First-principles data

At the r²SCAN level, BeHgGe2As4 (I-42m) shows a cell volume (16 atoms) of 357.4 Å³.
At the PET-OMAD-S (machine-learned potential) level, Y2Si3Ge (C2221) shows a cell volume of 464.1 Å³ and a number of atoms in the cell of 24.
At the rev-vdW-DF2 level, PtRh2Ru (I-4m2, #119) shows a cell volume of 113.9 Å³, a number of atoms in the cell of 8 and a volume per atom of 14.24 Å³.
At the PET-MAD-S 1.6 (machine-learned potential) level, Cd2ZnAl3La6 (Cmmm, #65) shows a cell volume of 678.8 Å³ and a number of atoms in the cell of 24.
At the GGA-PBEsol level, Zn4TeO3 (P-43m, #215) shows a cell volume of 120.2 Å³, a number of atoms in the cell of 8 and a volume per atom of 15.03 Å³.
At the r²SCAN level, Ba2Al8S13 (Pm) shows a cell volume (23 atoms) of 536.6 Å³.
According to r²SCAN, Pt2O3 (Cmmm, #65) has a cell volume (20 atoms) of 235.8 Å³.
According to r2SCAN+U, TiPuKO6 (P-31c, #163) has a cell volume (18 atoms) of 288.9 Å³.
According to SevenNet-l3i5 (machine-learned potential), PdSe2 (Pa-3) has a cell volume of 246.3 Å³ and a number of atoms in the cell of 12.
According to HSE, FeB4 (Immm, #71) has a cell volume (Z = 2) of 71.06 Å³.
At the r²SCAN level, ScAu15 (Im-3m) shows a cell volume of 564.8 Å³, a number of atoms in the cell of 32 and a volume per atom of 17.65 Å³.
According to GGA-PBEsol, Al3InSb4 (R3m, #160) has a cell volume (hexagonal axes) of 734.3 Å³, a number of atoms in the cell of 24 and a volume per atom of 30.59 Å³.
At the PET-OMAD-S (machine-learned potential) level, Sc6Zn5Si (Cmmm) shows a cell volume (24 atoms) of 425.8 Å³.
At the GGA-PBEsol level, TiGeAs (P4/nmm) shows a cell volume of 97.06 Å³, a number of formula units Z of 2 and a volume per atom of 16.18 Å³.
At the GGA-PBEsol level, InGaAsBi (Pmm2, #25) shows a cell volume of 119.3 Å³ and a number of atoms in the cell of 4.
At the r²SCAN level, Al4Ga2AuLa (P4/mmm, #123) shows a cell volume (Z = 1) of 155.1 Å³.
At the GGA-PBE level, ilmenite-type NaNbO3 (R-3) shows a cell volume (hexagonal axes, 30 atoms) of 398.0 Å³.
At the PET-OMat-S (machine-learned potential) level, RbK5P2 (P3m1) shows a cell volume (8 atoms) of 297.6 Å³.
At the r²SCAN level, Ti3AlN4 (R-3m) shows a cell volume (hexagonal axes) of 221.2 Å³ and a number of atoms in the cell of 24.
At the r²SCAN level, Al2Si2Se7 (C2, #5) shows a cell volume of 570.2 Å³ and a number of atoms in the cell of 22.
At the rSCAN level, RuPdBaGe2 (I-4m2, #119) shows a cell volume (Z = 2) of 217.0 Å³.
At the r²SCAN level, AlMgCsF6 (Imma, #74) shows a cell volume (Z = 4) of 508.0 Å³ and a volume per atom of 14.11 Å³.
At the r2SCAN+D4 level, AlLiAsCl7 (P6_3mc, #186) shows a cell volume (Z = 2) of 581.2 Å³ and a volume per atom of 29.06 Å³.
At the r²SCAN level, Ga4SbAs3 (P-43m, #215) shows a cell volume of 193.8 Å³ and a number of formula units Z of 1.
According to PET-MAD-S 1.6 (machine-learned potential), Zn2Mg3 (P-3m1, #164) has a cell volume of 98.24 Å³ and a number of formula units Z of 1.
According to r²SCAN, MoLuO3 (P-1, #2) has a cell volume (20 atoms) of 237.2 Å³.
At the r²SCAN level, Heusler MnCo2Sb shows a cell volume of 213.1 Å³ and a number of atoms in the cell of 16.
According to MACE-MPA-0 (machine-learned potential), SnSiNi6Ge4 (P6/mmm, #191) has a cell volume of 173.8 Å³ and a number of formula units Z of 1.
At the DFT-LDA level, Ga2Pb2Te5 (P-3m1, #164) shows a cell volume (Z = 1) of 257.6 Å³.
According to r2SCAN+U, BiNiO5As (P-1, #2) has a cell volume of 209.1 Å³ and a number of atoms in the cell of 16.
At the r2SCAN+rVV10 level, KTl2InCl4 (Fmm2) shows a cell volume of 869.4 Å³ and a number of formula units Z of 4.
According to MACE-MPA-0 (machine-learned potential), ThCr2Si2-type Ni2BaAs2 has a cell volume (10 atoms) of 202.0 Å³.